DFT results

formula, space group, theory, result
Ba₃Cu₄As₄, "C2/m, No. 12", DFT-r2SCAN, ρλ along the worst axis 444 ×10⁻¹⁶ Ω m²
Zn₃GaCr₈S₁₆, "R3m, No. 160", DFT-r2SCAN, ρλ along the worst axis 70.0 ×10⁻¹⁶ Ω m²; degree of spin polarization of the current 19 %
Mg₂HfPd₃, "P4/mmm, No. 123", DFT-r2SCAN, ρλ along the worst axis 11.0 ×10⁻¹⁶ Ω m²
Ba₃Pd₃In, "Cmcm, No. 63", DFT-r2SCAN, ρλ along the worst axis 41.6 ×10⁻¹⁶ Ω m²